{"formula": "In4As3P strained by +0.4%", "xc": "HSE with spin-orbit coupling, exact exchange interpolated by composition", "lowest indirect valley (X or L) energy above the direct valley [eV]": 1.09}